DFT results

formula	symmetry	theory	remark	result
Rb$_2$ScInO$_4$	P2/m	HSE06	-	unit cell volume 120.7 Å³; number of formula units Z 1; volume per atom 15.09 Å³
V$_4$GaC$_3$	P6$_3$/mmc	r2SCAN	-	unit cell volume (Z = 2) 165.3 Å³; volume per atom 10.33 Å³
CdI2-type GeI2	P-3m1	r2SCAN	-	cell volume (Z = 1) 113.1 Å³; volume per atom 37.69 Å³
MS2-lithium monoboride	P6$_3$/mmc	PBE	-	unit-cell volume 90.72 Å³; number of atoms in the cell 8
Lu$_3$TaO$_7$	C222$_1$	r2SCAN	-	unit-cell volume (44 atoms) 561.0 Å³; volume per atom 12.75 Å³
BiSbSSe$_2$	P3m1	LDA	-	volume of the unit cell 130.5 Å³; number of formula units Z 1; volume per atom 26.11 Å³
NaY$_4$Th$_3$As$_6$Te$_2$	R$\bar{3}$m	r2SCAN	-	cell volume (hexagonal axes) 1303 Å³; number of formula units Z 3
Rb$_3$Mn$_2$NiF$_9$	P6$_3$/mmc	PBE+U	-	conventional cell volume 476.1 Å³; number of atoms in the cell 30
Cu$_2$CrGaO$_4$	C2/m	PET-OMat-S (machine-learned potential)	-	cell volume (16 atoms) 182.9 Å³
LiBS$_2$ (lithium metathioborate)	I$\bar{4}$2d	r2SCAN+rVV10	-	unit cell volume (Z = 4) 233.9 Å³
Fe$_3$CuO	Pm$\bar{3}$m	PET-OMat-S (machine-learned potential)	-	volume of the unit cell 70.49 Å³; number of atoms in the cell 5
SrGaSiH	P3m1	PBE	-	unit cell volume (Z = 1) 75.92 Å³
β-beryllium iodide	-	HSE06	it relaxed far from the starting structure	volume of the unit cell 3619 Å³; number of formula units Z 32
MnC6I2	P-3m1, #164	r2SCAN+rVV10	-	unit-cell volume (Z = 1) 162.2 Å³
Zr$_3$NiGe$_2$Si$_2$	Pmm2	MACE-MPA-0 (machine-learned potential)	-	cell volume (Z = 1) 138.5 Å³
alpha-tantalum hemicarbide	P$\bar{3}$m1	PBEsol	-	unit cell volume 40.79 Å³; number of atoms in the cell 3